First-principles data

We ran r2SCAN on MgNi6Zn5 (Immm, no. 71) and found that its formation energy is -0.23 eV/atom. We ran r2SCAN on Sc5Hf3 (Pmm2) and found that its states at the Fermi level per eV per atom of its element (Sc 3d) is 0.78 and its states at the Fermi level per eV per atom of its element (Hf 5d) is 0.72. We ran r2SCAN on Zr2TiC3 (P-3m1, no. 164) and found that its net magnetic moment is 0.00 μB/atom. We ran r²SCAN shifted to the HSE06 gap on CuNiSbSe3 (P212121, no. 19) and found that its refractive index at long wavelengths is 4.11, its electronic permittivity is 16.9, its refractive index at 589 nm is 4.46, its birefringence at long wavelengths is 0.414, its birefringence at 589 nm is 0.837 and its onset of direct absorption at 1 per μm is 1.33 eV.